[HSE06] TeO3 (R-3c), F on O's site (remark: further charges may be stable): (+/0) CTL above the VBM = 2.89 eV, (+/0) CTL below the CBM = 0.04 eV
[DD-RSH-CAM] orthorhombic Bi2Se3 (Pnma), Zr on Bi's site, site 4c at 0.01 0.25 0.17: (2+/+) CTL above the VBM = 0.18 eV, (2+/+) CTL below the CBM = 1.29 eV, (+/0) CTL above the VBM = 1.47 eV, (+/0) CTL below the CBM = 0.00 eV
[r2SCAN+rVV10 with HSE06 band edges] CsSbH2Cl8 (P-1), native antimony interstitial (Sb_i) (remark: further charges may be stable): (0/−) CTL above the VBM = 2.60 eV, (0/−) CTL below the CBM = 0.79 eV
[r2SCAN+rVV10 with HSE06 band edges] Bi2TeS2 (R3m), vacancy on the bismuth sublattice (V_Bi), site 3a at 0 0 0.21 (remark: further charges may be stable): (3+/+) CTL above the VBM = 0.15 eV, (3+/+) CTL below the CBM = 1.00 eV, (+/3−) CTL above the VBM = 0.52 eV, (+/3−) CTL below the CBM = 0.64 eV
[HSE06] Ge(SeO3)2 (P21/c), As on Ge's site: (+/−) CTL above the VBM = 3.68 eV, (+/−) CTL below the CBM = 2.15 eV
[r2SCAN+rVV10 with HSE06 band edges] ZnIn2Te3Se (P1), In on Zn's site: (+/0) CTL above the VBM = 1.63 eV, (+/0) CTL below the CBM = 0.02 eV
[r2SCAN+rVV10 with HSE06 band edges] rubidium yttrium sulfide (RbYS2) (R-3m), zirconium substitutional on yttrium (Zr_Y) (remark: further charges may be stable): (+/0) CTL above the VBM = 2.51 eV, (+/0) CTL below the CBM = 0.76 eV
[HSE06] AgHg2AlTe4 (I-42m), Li on Hg's site: (0/−) CTL above the VBM = 0.02 eV, (0/−) CTL below the CBM = 0.95 eV